ScNi2B2C [I4/mmm] / r2SCAN / D_calc: 5.43 g/cc / formation energy ΔEcp relative to the most competing phases: -8 meV/atom / cohesive energy Ec: 6.09 eV atom⁻¹ / density of states at the Fermi level: 0.54 per eV per atom
Pb2TiTcO6 (lead titanium technetium oxide) [Amm2] / r2SCAN+U / D_calc: 8.66 g/cc / formation energy ΔEcp relative to the most competing phases: 6 meV/atom
defect chalcopyrite ZnIn2Te4 / r2SCAN+rVV10 / D_calc: 5.72 g/cc / formation energy ΔEcp relative to the most competing phases: -25 meV/atom / cohesive energy Ec: 2.90 eV atom⁻¹; vs observed: density = 5.8 g/cm³
CsLaO2 (cesium lanthanum oxide) [P6_3/mmc] / PBE / D_calc: 5.86 g/cc / formation energy ΔEcp relative to the most competing phases: -46 meV/atom / cohesive energy Ec: 5.35 eV atom⁻¹
PTeI [P3m1] / optB86b-vdW / D_calc: 5.36 g/cc / formation energy ΔEcp relative to the most competing phases: 81 meV/atom
In2GeP2 [Imm2] / r2SCAN / D_calc: 4.81 g/cc / formation energy ΔEcp relative to the most competing phases: 41 meV/atom / cohesive energy Ec: 3.35 eV atom⁻¹
WO3 (tungsten oxide) [R3] / r2SCAN / D_calc: 7.13 g/cc / formation energy ΔEcp relative to the most competing phases: 10 meV/atom / cohesive energy Ec: 6.43 eV atom⁻¹; vs observed: WO3 (P21/c): cohesive energy = 2439.8 kJ/mol (atomisation enthalpy at 298 K); WO3 (monoclinic, P21/c): density = 7.2 g/cm³
TaNb2SiB [Cmcm] / PBE / D_calc: 9.01 g/cc / formation energy ΔEcp relative to the most competing phases: 103 meV/atom / cohesive energy Ec: 7.19 eV atom⁻¹ / density of states at the Fermi level: 0.34 per eV per atom
Pa2O5 (protactinium oxide) [P6_3/mmc], ISPIN = 1 / r2SCAN+U / D_calc: 9.46 g/cc; vs observed: Pa2O5 (cubic fluorite-related, Fm-3m): density = 11.14 g/cm³
Co2PdBe2 [I4/mmm] / r2SCAN / D_calc: 7.89 g/cc / formation energy ΔEcp relative to the most competing phases: 35 meV/atom / cohesive energy Ec: 4.51 eV atom⁻¹ / density of states at the Fermi level: 0.57 per eV per atom
YNi3Cu2 [P6/mmm] / r2SCAN / D_calc: 7.95 g/cc / formation energy ΔEcp relative to the most competing phases: 6 meV/atom / cohesive energy Ec: 4.56 eV atom⁻¹ / density of states at the Fermi level: 0.65 per eV per atom
Fe7N (iron nitride) [C2/m] / r2SCAN / D_calc: 7.54 g/cc / formation energy ΔEcp relative to the most competing phases: 33 meV/atom / cohesive energy Ec: 4.71 eV atom⁻¹ / density of states at the Fermi level: 0.39 per eV per atom
AgIO3 [P2_1/c] / r2SCAN / D_calc: 6.00 g/cc / cohesive energy Ec: 2.82 eV atom⁻¹; vs observed: AgIO3 (orthorhombic, Pca21): density = 5.89 g/cm³
Pb2Ta3S6 (lead tantalum sulfide) [P-3m1] / vdW-DF-cx / D_calc: 8.36 g/cc / formation energy ΔEcp relative to the most competing phases: 62 meV/atom / density of states at the Fermi level: 0.45 per eV per atom
Cs2BeMn2Te4 [Ibam] / r2SCAN+rVV10 / D_calc: 5.01 g/cc / formation energy ΔEcp relative to the most competing phases: 3 meV/atom / cohesive energy Ec: 3.38 eV atom⁻¹
Co3Sc2F15 (cobalt scandium fluoride) [P2/m] / r2SCAN+U / D_calc: 2.99 g/cc / formation energy ΔEcp relative to the most competing phases: 27 meV/atom